Calculated properties

[r2SCAN+D3(BJ)] copper(II) selenide (P4/nmm, no. 129): unit cell volume (Z = 2) = 74.37 Å³
[r2SCAN] NbV₂ (Fd3̄m, no. 227): unit cell volume (Z = 8) = 361.9 Å³
[r2SCAN] ZnSc2S4 (Fd-3m): unit cell volume (Z = 8) = 1157 Å³
[PBEsol] Pd2Au3In2Si3 (P2/m): unit cell volume (10 atoms) = 175.4 Å³
[r2SCAN] BLiO₄Si (Pc, no. 7): unit cell volume (14 atoms) = 131.9 Å³
[r2SCAN+rVV10] Cu₂Ga₂HfZr (P3̄m1, no. 164): unit cell volume = 96.42 Å³, number of formula units Z = 1, volume per atom = 16.07 Å³
[LDA] GaSiTi (Cmcm, no. 63): unit cell volume = 171.5 Å³, number of formula units Z = 4
[PBEsol] Hf₃O₈Sn (P4̄3m, no. 215): unit cell volume = 131.8 Å³, number of formula units Z = 1